## Ir9Sc2Y in R-3m
r²SCAN results
ρλ along the worst axis: 13.7 ×10⁻¹⁶ Ω m²

## GeTeSe in Pmm2
r2SCAN+rVV10 results
ρλ along the worst axis: 52.1 ×10⁻¹⁶ Ω m²

## SnAg5Se6 in C2/m
r²SCAN results
ρλ along the worst axis: 32.8 ×10⁻¹⁶ Ω m²

## Ga3AuNb2 in P63/mmc
r²SCAN results
ρλ along the worst axis: 48.4 ×10⁻¹⁶ Ω m²

## Sn3Bi2Te6 in R3m
r2SCAN+rVV10 results
ρλ along the worst axis: 493 ×10⁻¹⁶ Ω m²

## Au2Rh3Ba8 in C2/m
r²SCAN results
ρλ along the worst axis: 55.6 ×10⁻¹⁶ Ω m²
current spin polarization: 5 %

## SnCaLiN in I4mm
r²SCAN results
ρλ along the worst axis: 70.3 ×10⁻¹⁶ Ω m²

## InAuZr2 in P4/mmm
r²SCAN results
ρλ along the worst axis: 22.3 ×10⁻¹⁶ Ω m²

## ZrCo2B2 in I4/mmm
r²SCAN results
ρλ along the worst axis: 13.0 ×10⁻¹⁶ Ω m²

## Ta2GaC in R-3m
r²SCAN results
ρλ along the worst axis: 12.4 ×10⁻¹⁶ Ω m²

## Sn2AgPdLa in I-4m2
r²SCAN results
ρλ along the worst axis: 19.1 ×10⁻¹⁶ Ω m²

## AuZr4C2S in P-6m2
r²SCAN results
ρλ along the worst axis: 35.2 ×10⁻¹⁶ Ω m²
current spin polarization: 3 %